compound, symmetry, functional, result
La3TlN, "Pm-3m, #221", DFT-PBE, magnetic moment 0.00 μB per formula unit
Ba2WF8, "C2/m, #12", r2SCAN+U, magnetic moment per formula unit 2.00 μB